First-principles data

| Formula | Space group | Method | Result |
|---|---|---|---|
| Co2Sn3 | P63/mmc, No. 194 | GGA-PBEsol | volume of the unit cell (Z = 2) 180.3 Å³ |
| CoNi3Si6P2 | R-3m | r²SCAN | volume of the unit cell (hexagonal axes, Z = 3) 468.0 Å³ |
| BeTl2GeTe4 | I-42m, No. 121 | HSE | unit cell volume (Z = 2) 486.1 Å³ |
| marcasite-type RuAs2 | Pnnm | GGA-PBE | cell volume 103.9 Å³; number of formula units Z 2 |
| Zr4Ti2AgIn | Pm, No. 6 | SevenNet-l3i5 (machine-learned potential) | cell volume (8 atoms) 166.2 Å³ |
| SrTiPt2Al | I-4m2 | GGA-PBEsol | unit cell volume 197.9 Å³; number of formula units Z 2 |
| Ga2TaTe5 | P21/m, No. 11 | r2SCAN+rVV10 | conventional cell volume (Z = 4) 1045 Å³ |
| LiInAs | P-3m1 | GGA-PBEsol | conventional cell volume (6 atoms) 135.2 Å³ |
| MoNiAg2Al6 | Amm2, No. 38 | r²SCAN | cell volume 298.1 Å³; number of atoms in the cell 20; volume per atom 14.91 Å³ |
| Rb4Pd | Pmmn, No. 59 | r2SCAN+rVV10 | cell volume V 1328 Å³; number of atoms in the cell 20 |
| 1T-niobium(IV) sulfide | - | PBE+D3(BJ) | cell volume V 54.89 Å³; number of formula units Z 1 |
| Pt2B | P63/mmc, No. 194 | LAK | volume of the unit cell 80.04 Å³; number of formula units Z 2; volume per atom 13.34 Å³ |
| niobium(IV) iodide | Cmc21, No. 36 | r2SCAN+D4 | unit cell volume (Z = 8) 1504 Å³ |
| LiH | Fm-3m | GGA-PBE | cell volume 63.93 Å³; number of atoms in the cell 8 |
| FeNi3Be4 | Im-3m, No. 229 | r²SCAN | unit-cell volume 140.5 Å³; number of formula units Z 2 |
| Ba2ZrGeO6 | Fm-3m, No. 225 | GGA-PBEsol | unit cell volume (Z = 4) 522.4 Å³ |